r2SCAN with spin–orbit coupling gives holes in Al2O3 (space group C2/m) a Seebeck coefficient at 900 K (doping 1e+18 per cm³) of 776 μV/K, a Seebeck coefficient at 900 K (doping 1e+19 per cm³) of 578 μV/K, a Seebeck coefficient at 900 K (doping 1e+20 per cm³) of 380 μV/K and a Seebeck coefficient at 900 K (doping 1e+21 per cm³) of 186 μV/K. HSE06 with spin–orbit coupling gives conduction electrons in hexagonal AgBaAs (space group P63/mmc) a Seebeck coefficient at 900 K (doping 1e+18 per cm³) of -229 μV/K, a Seebeck coefficient at 900 K (doping 1e+19 per cm³) of -492 μV/K, a Seebeck coefficient at 900 K (doping 1e+20 per cm³) of -315 μV/K and a Seebeck coefficient at 900 K (doping 1e+21 per cm³) of -152 μV/K. r2SCAN with spin–orbit coupling gives conduction electrons in rhombohedral ULi6O6 (space group R-3m) (remark: The undoped crystal's own electrons and holes change the coefficient by 10 μV/K or more up to 10¹⁸ per cm³ at 900 K, and the second set's often at heavier doping and lower temperature too. Those values hang on the gap, and on giving electrons and holes the same relaxation time. r2SCAN usually makes a gap too narrow. HSE06 gives these bands a gap of 3.70 eV; The electrons are so heavy that they may hop rather than move in bands, which the calculation assumes) a Seebeck coefficient at 900 K (doping 1e+18 per cm³) of -810 μV/K, a Seebeck coefficient at 900 K (doping 1e+19 per cm³) of -617 μV/K, a Seebeck coefficient at 900 K (doping 1e+20 per cm³) of -418 μV/K and a Seebeck coefficient at 900 K (doping 1e+21 per cm³) of -214 μV/K. HSE06 with spin–orbit coupling gives p-type conduction in chalcopyrite GaCuSe2 a Seebeck coefficient at 900 K (doping 1e+18 per cm³) of 682 μV/K, a Seebeck coefficient at 900 K (doping 1e+19 per cm³) of 485 μV/K, a Seebeck coefficient at 900 K (doping 1e+20 per cm³) of 296 μV/K and a Seebeck coefficient at 900 K (doping 1e+21 per cm³) of 140 μV/K. r2SCAN with spin–orbit coupling predicts that electrons in C10H16Li4N2O10 (space group P-1) (remark: The electrons are so heavy that they may hop rather than move in bands, which the calculation assumes) has a Seebeck coefficient at 900 K (doping 1e+18 per cm³) of -784 μV/K, a Seebeck coefficient at 900 K (doping 1e+19 per cm³) of -585 μV/K, a Seebeck coefficient at 900 K (doping 1e+20 per cm³) of -386 μV/K and a Seebeck coefficient at 900 K (doping 1e+21 per cm³) of -181 μV/K. HSE06 with spin–orbit coupling predicts that holes in RbK2PdF5 (space group P4/mbm) (remark: The holes are so heavy that they may hop rather than move in bands, which the calculation assumes) has a Seebeck coefficient at 900 K (doping 1e+18 per cm³) of 862 μV/K, a Seebeck coefficient at 900 K (doping 1e+19 per cm³) of 664 μV/K, a Seebeck coefficient at 900 K (doping 1e+20 per cm³) of 465 μV/K and a Seebeck coefficient at 900 K (doping 1e+21 per cm³) of 264 μV/K. HSE06 with spin–orbit coupling gives p-type conduction in cubic Bi2Mg6AsN (space group Fm-3m) a Seebeck coefficient at 900 K (doping 1e+18 per cm³) of -16 μV/K, a Seebeck coefficient at 900 K (doping 1e+19 per cm³) of 350 μV/K, a Seebeck coefficient at 900 K (doping 1e+20 per cm³) of 219 μV/K and a Seebeck coefficient at 900 K (doping 1e+21 per cm³) of 116 μV/K. HSE06 hybrid DFT predicts that p-type conduction in trigonal Ge3Si2O25P6 (space group P-31c) (remark: The holes are so heavy that they may hop rather than move in bands, which the calculation assumes) has a Seebeck coefficient at 900 K (doping 1e+18 per cm³) of 815 μV/K, a Seebeck coefficient at 900 K (doping 1e+19 per cm³) of 617 μV/K, a Seebeck coefficient at 900 K (doping 1e+20 per cm³) of 418 μV/K and a Seebeck coefficient at 900 K (doping 1e+21 per cm³) of 220 μV/K. HSE06 with spin–orbit coupling predicts that electrons in SnF3 (space group Fm-3m) has a Seebeck coefficient at 900 K (doping 1e+18 per cm³) of -669 μV/K, a Seebeck coefficient at 900 K (doping 1e+19 per cm³) of -471 μV/K, a Seebeck coefficient at 900 K (doping 1e+20 per cm³) of -276 μV/K and a Seebeck coefficient at 900 K (doping 1e+21 per cm³) of -107 μV/K. r2SCAN with spin–orbit coupling gives conduction electrons in orthorhombic CuLaBaTeS2 (space group Cmcm) a Seebeck coefficient at 900 K (doping 1e+18 per cm³) of -603 μV/K, a Seebeck coefficient at 900 K (doping 1e+19 per cm³) of -414 μV/K, a Seebeck coefficient at 900 K (doping 1e+20 per cm³) of -221 μV/K and a Seebeck coefficient at 900 K (doping 1e+21 per cm³) of -68 μV/K. HSE06 with spin–orbit coupling predicts that p-type conduction in rhombohedral ZnO (space group R3m) has a Seebeck coefficient at 900 K (doping 1e+18 per cm³) of 797 μV/K, a Seebeck coefficient at 900 K (doping 1e+19 per cm³) of 599 μV/K, a Seebeck coefficient at 900 K (doping 1e+20 per cm³) of 402 μV/K and a Seebeck coefficient at 900 K (doping 1e+21 per cm³) of 211 μV/K. HSE06 with spin–orbit coupling gives electrons in monoclinic Cu2SiS3 (space group Cc) a Seebeck coefficient at 900 K (doping 1e+18 per cm³) of -680 μV/K, a Seebeck coefficient at 900 K (doping 1e+19 per cm³) of -484 μV/K, a Seebeck coefficient at 900 K (doping 1e+20 per cm³) of -304 μV/K and a Seebeck coefficient at 900 K (doping 1e+21 per cm³) of -156 μV/K. HSE06 with spin–orbit coupling predicts that p-type conduction in orthorhombic Al5P3Se3 (space group Pmm2) has a Seebeck coefficient at 900 K (doping 1e+18 per cm³) of 657 μV/K, a Seebeck coefficient at 900 K (doping 1e+19 per cm³) of 458 μV/K, a Seebeck coefficient at 900 K (doping 1e+20 per cm³) of 261 μV/K and a Seebeck coefficient at 900 K (doping 1e+21 per cm³) of 72 μV/K. r2SCAN with spin–orbit coupling gives p-type conduction in triclinic SrPS4 (space group P-1) a Seebeck coefficient at 900 K (doping 1e+18 per cm³) of 673 μV/K, a Seebeck coefficient at 900 K (doping 1e+19 per cm³) of 475 μV/K, a Seebeck coefficient at 900 K (doping 1e+20 per cm³) of 281 μV/K and a Seebeck coefficient at 900 K (doping 1e+21 per cm³) of 114 μV/K. HSE06 with spin–orbit coupling gives holes in LiScP2O7 (space group P21) (remark: The holes are so heavy that they may hop rather than move in bands, which the calculation assumes) a Seebeck coefficient at 900 K (doping 1e+18 per cm³) of 826 μV/K, a Seebeck coefficient at 900 K (doping 1e+19 per cm³) of 627 μV/K, a Seebeck coefficient at 900 K (doping 1e+20 per cm³) of 428 μV/K and a Seebeck coefficient at 900 K (doping 1e+21 per cm³) of 226 μV/K. r2SCAN with spin–orbit coupling gives conduction electrons in cubic ordered Ge0.125Si0.875 (space group P-43m) (remark: The undoped crystal's own electrons and holes change the coefficient by 10 μV/K or more up to 10¹⁸ per cm³ at 600 K and up to 10¹⁹ at 900 K, and the second set's often at heavier doping and lower temperature too. Those values, of which some even have their sign reversed, hang on the gap, and on giving electrons and holes the same relaxation time. r2SCAN usually makes a gap too narrow. HSE06 gives these bands a gap of 0.94 eV) a Seebeck coefficient at 900 K (doping 1e+18 per cm³) of 7 μV/K, a Seebeck coefficient at 900 K (doping 1e+19 per cm³) of -353 μV/K, a Seebeck coefficient at 900 K (doping 1e+20 per cm³) of -241 μV/K and a Seebeck coefficient at 900 K (doping 1e+21 per cm³) of -120 μV/K.